Simulation summary

Crystal & Space group & Functional & Result & experimental value \\
\hline
orthorhombic Ba2YCu3O6F & Pmmm & r2SCAN & conduction-band density-of-states effective mass 1.3 mₑ; effective density of states at the conduction band edge at 300 K 3.7e+19 per cm³; energy of the next same-spin conduction band above the lowest conduction band 0.02 eV; effective mass of a hole (m*h) 0.68 mₑ; mh* (DOS) 2.8 mₑ; valence band effective density of states Nv at 300 K 1.2e+20 per cm³ & - \\
monoclinic Bi4ZnO9 & P2/c & r2SCAN & electron effective mass m* 1.40 mₑ & - \\
NaCl-type CuCl & - & r2SCAN & ΔE_hull 194 meV atom⁻¹; E_coh per atom 3.01 eV/atom; D_calc 5.01 g/cm^3 & CuCl (F-43m): cohesive energy 596 kJ/mol, or 3.09 eV per atom (heats of formation); CuCl (nantokite, F-43m): density 4.14 g/cm³ (measured specific gravity) \\
orthorhombic Ca2Al2O5(010) surface & Ima2 & r2SCAN+rVV10 & surface ionisation potential from a semi-local functional 6.43 eV; surface electron affinity χ from a semilocal functional 2.14 eV & - \\